| compound | symmetry | case | theory | remark | result |
|---|---|---|---|---|---|
| Mg$_{2}$YLa | Fm$\bar{3}$m | - | r2SCAN meta-GGA | - | nearest-neighbour bond length d(La–Mg) 3.37 Å; nearest-neighbour bond length d(Y–Mg) 3.37 Å |
| BiMnSe2Br | Pnma | - | r²SCAN+rVV10 | - | E$_{f}$ -0.78 eV atom⁻¹ |
| PuSm$_{2}$Sr$_{3}$N$_{6}$ | C2/m | - | r2SCAN meta-GGA | 4f levels left out | distance to the convex hull 3 meV per atom; density 7.40 g/cc; total magnetic moment without the 4f contribution 2 μB per formula unit |
| Hf$_{0.5}$Zr$_{0.5}$Se$_{3}$ | P2$_{1}$/m | random-alloy phase | r²SCAN+rVV10 | - | ΔH$_{mix}$ 0.0 meV per atom; alloy interaction parameter 0.000 eV per shared site; density 6.47 g/cc; relative excess volume V^E/V$_{Vegard}$ 0.1 % |
| ZrGaSi | Cmcm | - | r2SCAN meta-GGA | - | Ga quadrupolar coupling constant C$_{Q}$ (absolute value) 13.7 MHz; highest pure quadrupole resonance frequency of gallium 6.90 MHz; V$_{zz}$(Si) 4.10 ×10²¹ V/m²; asymmetry parameter η of the Si EFG tensor 0.68 |
| BaAl4O7 | Pmn21 | K on Ba's site | r²SCAN with HSE06 band edges | further charges may be stable | ZPL (e⁻ capture at q = 0) 4.34 eV; relaxation energy E$_{rel}$ (electron capture, initial charge 0) 1.40 eV; mean phonon energy ħω for electron capture at q = 0 72 meV; classical nonradiative multiphonon (NMP) barrier for electron capture in charge state 0 1.55 eV; emission maximum assuming radiative electron capture by a center of charge 0 2.94 eV; emission linewidth at 300 K for electron capture by the 0 charge state 0.79 eV |
| MgAs$_{2}$Cl$_{2}$ | P$\bar{3}$m1 | - | TASK | - | calculated TASK band gap indirectness (E$_{dir}$ − E$_{g}$) 0.38 eV |
| tetragonal zirconium trialuminide (101) on a cubic YAG(110) substrate | - | - | r²SCAN+rVV10 | - | minimum interfacial distance 1.73 Å |
| Rh$_{3}$MgSc$_{2}$ | P$\bar{3}$m1 | - | r2SCAN meta-GGA | - | volume-specific absorption cross-section σ$_{abs}$/V of a small sphere in H₂O (400–700 nm) 23 μm²/μm³; volume-specific absorption cross-section σ$_{abs}$/V of a small sphere in H₂O (700–1350 nm) 4.9 μm²/μm³ |
| Zn$_{2}$Cu$_{8}$Mg | Immm | - | r2SCAN meta-GGA | - | interband contribution to ε$_{2}$ at 3 eV 5.9; interband contribution to ε$_{2}$ at 5 eV 5.7 |
| M'-YTaO4 | P2/c | - | HSE06+BSE | - | binding energy of the first direct exciton 1.141 eV; lowest optically allowed excitonic transition energy 5.449 eV; real part of the complex refractive index at 589 nm with excitonic effects 2.187 |
| K3Mg2CoF9 | P-3m1 | - | r²SCAN+U shifted to the HSE06 gap | - | refractive index n (λ → ∞) 1.44; optical permittivity ε$_{opt}$ 2.07; real part of the complex refractive index at 589 nm 1.45; long-wavelength refractive-index anisotropy 0.001; refractive-index anisotropy at 589 nm 0.001; constringence 110 |
| FeBiPb$_{2}$O$_{6}$ | C2/m | - | r²SCAN+U | - | energy separation to the next valence band of the same spin 0.01 eV |
| CdBeS2 | Pmc21 | (110) surface, ending in CdBeS over S | r2SCAN meta-GGA | - | surface relaxation Δz of the outer Be atoms (relative to the slab center, outward positive) -0.56 Å; surface relaxation Δz of the outer Cd atoms (relative to the slab center, outward positive) -0.34 Å; surface relaxation Δz of the outer S atoms (relative to the slab center, outward positive) -0.04 Å |
| Ag2RuO4 | Pnma | - | r2SCAN meta-GGA | - | Neel temperature 68 K; mean-field critical temperature 93 K; Weiss temperature -83 K; largest spin-wave velocity 17 km s⁻¹; slowest spin-wave velocity v$_{sw}$ 8.8 km s⁻¹ |
| Cd$_{2}$GeSiAs$_{4}$ | I$\bar{4}$ | hole trapped by its own lattice distortion | r²SCAN+rVV10 | no self-trapped carrier was found | trapping energy 0.00 eV |
| RuCsHBr$_{6}$ | P$\bar{1}$ | - | r²SCAN+rVV10 | - | electron effective mass m$_{n}$* (density of states) 9.7 m_e; conduction band effective density of states N$_{c}$ at 300 K 7.6e+20 cm^-3; energy offset of the next same-spin conduction band 0.13 eV; m$_{h}$* 6.9 m_e; m*$_{DOS}$,h 6.0 m_e; effective density of states at the valence band edge at 300 K 3.7e+20 cm^-3 |
| C$_{8}$H$_{11}$N$_{4}$NaO$_{8}$ | P$\bar{1}$ | - | r²SCAN+rVV10 | - | distance to the convex hull 78 meV per atom; energy of cohesion 4.84 eV atom⁻¹; density 1.81 g/cc |
| orthorhombic lanthanum scandate (100)/half-Heusler YNiSb(110) heterojunction | - | - | r²SCAN+rVV10 with HSE06 band edges | - | VBO (LaScO$_{3}$ relative to YNiSb) -3.76 eV; CBO (LaScO$_{3}$ relative to YNiSb) 1.68 eV |
| Mn$_{2}$SiP$_{4}$O$_{14}$ | C2/c | 600 K | r²SCAN+U | - | phonon frequency below which 50% of the heat is carried 68 cm^-1; phonon frequency below which 90% of the heat is carried 607 cm^-1 |
| ZnSbO$_{2}$F | P2$_{1}$/m | - | rVV10 | - | B$_{0}$ 61 GPa |
| UPH | P$\bar{6}$m2 | - | r2SCAN meta-GGA | - | V$_{zz}$(P) 0.31 ×10²¹ V/m²; asymmetry parameter η of the P EFG tensor 0.00; V$_{zz}$(H) -0.58 ×10²¹ V/m²; asymmetry parameter η of the H EFG tensor 0.00; H quadrupolar coupling constant C$_{Q}$ (absolute value) 0.040 MHz; highest pure quadrupole resonance frequency of hydrogen 0.030 MHz |
| quadruple perovskite DyCu3Fe4O12 | Im-3 | - | r²SCAN+U | 4f levels left out | distance to the convex hull 46 meV per atom; density 6.39 g/cc; total magnetic moment without the 4f contribution 0.00 μB per formula unit |
| Cu$_{2}$Pt$_{3}$ | R$\bar{3}$m | pressure: 10 GPa | DFT (PBEsol) | - | mean atomic volume 13.2 Å³ per atom |